Calculations on Pm-3m VIr3(110) on F-43m AlSb(110) with r²SCAN+rVV10 yield a shortest distance across of 2.44 Å and an interface dipole of 0.17 eV.

Calculations on Ta(110) (Im3̄m) on Co₃O₄(110) (Fd3̄m) with r²SCAN+rVV10 yield a shortest distance across of 2.06 Å and an interface dipole of -0.31 eV.

Calculations on NaH(100) (Fm3̄m) on AlAsO₄(011̄2) (P3₁21) with r²SCAN+rVV10 yield a shortest distance across of 1.03 Å.

With r²SCAN+rVV10, we obtain for Re(0001) (P6₃/mmc) on ZnF₂(101) (P4₂/mnm) a shortest distance across of 2.18 Å and an interface dipole of -0.56 eV.

With r²SCAN+rVV10, we obtain for HoTl(110) (Pm3̄m) on BaWO₄(101) (I4₁/a) a shortest distance across of 2.12 Å and an interface dipole of 2.62 eV.

Calculations on R-3m PtCoO2(0001) on Pnma GeS(100) with r²SCAN+rVV10 yield a shortest distance across of 2.29 Å and an interface dipole of 1.51 eV.

With r²SCAN+rVV10, we obtain for VRh₃(100) (Pm3̄m) on TiO₂(112) (I4₁/amd) a shortest distance across of 1.79 Å and an interface dipole of -0.51 eV.

With r²SCAN+rVV10, we obtain for NiSb(0001) (P6₃/mmc) on Ti₂N(110) (P4₂/mnm) a shortest distance across of 2.31 Å.